Computed values

Calculations on H$_{3}$Nb$_{2}$Se$_{6}$Ta (Cm, No. 8) with r2SCAN+D3(BJ) yield a min. optical phonon freq. at Γ (imag. as negative) of 125.8 cm⁻¹.
With GGA-PBEsol, we obtain for AsBi$_{2}$K$_{4}$PSr$_{4}$ (I4mm, No. 107) a min. optical phonon freq. at Γ (imag. as negative) of -25.97 cm⁻¹.